DFT results

compound  space group  method  remark  result
CaRu2O6  P-31m  r2SCAN meta-GGA  -  total spin moment 0.00 μB per formula unit
Al$_5$Mn$_2$V  I4/mmm  r2SCAN meta-GGA  -  magnetic moment 4.61 μB/formula unit
GeTcO$_4$  P2$_1$/c  HSE06 hybrid DFT  -  total magnetic moment 0.00 μB/formula unit
Cu$_2$SiSe$_3$  Imm2  r²SCAN+rVV10  -  magnetic moment 0.00 μB/formula unit
Au1 Be1 Cu1 Si1 Te4  I4̄  HSE06+D3  -  total spin moment 0.00 μB/formula unit
Ga$_3$CsF$_9$  P6/mmm  r2SCAN meta-GGA  -  total magnetization per formula unit 0.00 Bohr magnetons
InTlLi$_2$  F$\bar{4}$3m  r2SCAN meta-GGA  -  net magnetic moment 0.00 μB per formula unit
AuHf  P4/nmm  r2SCAN meta-GGA  -  total magnetic moment per formula unit 0.00 μB
TcMnO$_3$  R3c  r2SCAN meta-GGA  -  total magnetization per formula unit 0.00 Bohr magnetons
NiBa$_2$F$_6$  P$\bar{3}$m1  DFT (PBE)  -  magnetic moment 0.00 μB per formula unit
Heusler SnMnPd$_2$  -  PBE+D3  -  total moment μ$_{tot}$ 4.13 μB per formula unit
Nd$_4$O$_4$Se$_3$  Amm2  r²SCAN+rVV10  4f moments left out  net moment 0.00 μB/formula unit
W$_3$MgH$_5$  R3m  r2SCAN meta-GGA  -  net magnetic moment 0.00 μB per formula unit
MnMgSi$_2$O$_6$  C2/c  r²SCAN+U  -  total moment μ$_{tot}$ 0.00 μB per formula unit
AuSbO2  Cmcm  r²SCAN+rVV10  -  total spin moment per formula unit 0.00 μB
SbAs$_7$S$_6$  Pm  r²SCAN+D4  -  net moment 0.00 μB/formula unit
Na₂CaSnS₄  I4̄2m, No. 121  r2SCAN meta-GGA  -  total moment μ$_{tot}$ 0.00 μB per formula unit
NbCo3NiAg  R3m  HSE06 hybrid DFT  another spin order may be lower  magnetic moment per formula unit 4.95 μB
Pt$_2$CoSe$_4$  Fd$\bar{3}$m  r2SCAN meta-GGA  -  magnetic moment 0.00 μB/formula unit
AgRu$_2$P$_3$  Cmc2$_1$  r²SCAN+rVV10  -  total magnetization per formula unit 0.00 Bohr magnetons
Cu$_3$MoTi$_4$  P4/mmm  HSE06 hybrid DFT  other calculations of this phase find no net moment  net magnetic moment 3.14 μB per formula unit
Mn$_2$TiS$_6$  C2/m  r²SCAN+rVV10  other calculations of this phase find no net moment  total magnetic moment per formula unit 6.00 μB
Sc3BiAs2  P-3m1  r2SCAN meta-GGA  -  net magnetic moment 0.00 μB/formula unit
Sn$_{12}$In$_5$Ba$_2$  Fd$\bar{3}$m  r2SCAN meta-GGA  -  total spin moment 0.00 μB/formula unit
In$_5$Ba$_2$B$_4$N$_4$  P$\bar{6}$m2  DFT (PBEsol)  -  total magnetic moment per formula unit 0.00 μB
Ga$_3$Co$_6$Fe  P2$_1$/m  HSE06 hybrid DFT  -  net magnetic moment 12.07 μB per formula unit
TaTiRuO$_6$  P4$_2$nm  BEEF-vdW  another spin order may be lower  net magnetic moment 1.00 μB per formula unit
NbTiO$_4$  C2/m  r²SCAN+U  -  total moment μ$_{tot}$ 0.00 μB per formula unit
AlGaMgO$_4$  P4$_1$22  HSE06 hybrid DFT  -  total magnetic moment 0.00 μB per formula unit
TaNbMoB6  P-6m2  r2SCAN meta-GGA  the magnetic order is undecided  net magnetic moment 0.00 μB/formula unit
RuTh$_3$Te$_2$  P4/mmm  r²SCAN+rVV10  the magnetic order is undecided  magnetic moment 1.29 μB/formula unit
PuB$_2$  P6/mmm  r2SCAN meta-GGA  -  total magnetization per formula unit 0.00 Bohr magnetons